r2SCAN+rVV10 run on AuCdFrS₂ in Cmme finished: energy above the convex hull = 0.0 meV per atom, ρ = 7.00 g/cc, ΔEf with SOC = -0.850 eV/atom
r2SCAN+rVV10 run on Br₄CsGa in Pnma finished: energy above the convex hull = 10 meV per atom, atomization energy per atom = 3.03 eV/atom, ρ = 3.94 g/cc
DFT (r2SCAN) run on CuCdSnO4 in Imma finished: energy above the convex hull = 36 meV per atom, atomization energy per atom = 4.16 eV/atom, ρ = 6.66 g/cc, ΔEf with SOC = -1.355 eV/atom
r2SCAN+rVV10 run on Br₆K₃Ru in P2₁/c finished: energy above the convex hull = 35 meV per atom, atomization energy per atom = 3.16 eV/atom, ρ = 3.70 g/cc